[r2SCAN+rVV10 and r2SCAN] NaInTe2 (I4/mcm): electron polaron coupling constant α = 1.01, electron-polaron binding energy Eb = 17 meV, electron polaron effective mass = 0.29 m_e, hole Fröhlich coupling constant = 1.56, Eb (hole polaron) = 25 meV, m* (hole polaron) = 0.72 m_e
[DFT (r2SCAN)] Pt8Ga2Ge (C2/m, No. 12): nearest-neighbour Pt–Ge distance = 2.47 angstrom, nearest-neighbour Pt–Ga distance = 2.53 angstrom
[DFT (r2SCAN)] TiVGaC (P-3m1, No. 164): ρλ product along the least favorable axis = 28.0 ×10⁻¹⁶ Ω m²
[r2SCAN+rVV10] K2CuBr4 (P4/mmm, No. 123): magnetic moment per atom = 0.00 μB/atom
[r2SCAN+U] Na2Ni(SO4)2·4H2O (P21/c, No. 14), (010)-oriented surface, O termination above O, S (out of SO), OH, O (out of SO), H, OH and Na: surface energy per unit area = 0.57 J m-2
[DFT (r2SCAN)] Sc4Ru3Cu (P4/mmm, No. 123): Vzz(Sc) = -1.15 ×10²¹ V/m², asymmetry parameter of the electric field gradient at Sc = 0.81, magnitude of CQ(Sc) = 6.11 MHz, highest nuclear quadrupole resonance frequency of scandium = 1.22 MHz, Vzz(Cu) = 0.22 ×10²¹ V/m², asymmetry parameter of the electric field gradient at Cu = 0.00
[r2SCAN+rVV10] Te0.57Sb0.37Ge0.06 glass (remark: a learned potential made the glass): density d = 5.80 g/cc
[DFT (r2SCAN)] ordered Hf0.5Ti0.5As (P-3m1, No. 164): volume per atom = 18.6 A^3/atom
[r2SCAN+rVV10] YIn2AlSe6 (C2/c, No. 15): ΔE(VB1–VB2) = 0.23 eV
[DFT (r2SCAN)] AuO (C2/c, No. 15): K/G = 3.17, longitudinal wave velocity = 3.14 km s⁻¹, transverse speed of sound = 1.48 km s⁻¹, Debye-averaged speed of sound = 1.66 km s⁻¹, Debye temperature θD = 197 K, minimum lattice thermal conductivity = 0.53 W m-1 K-1
[DFT (r2SCAN)] huntite-type PrGa3(BO3)4: volume per atom = 9.8 A^3/atom
[DFT (r2SCAN)] graţianite (Bi2MnS4), interchange of one Bi atom and one Mn atom, charge: 0: E_f (close antisite pair) = 0.43 eV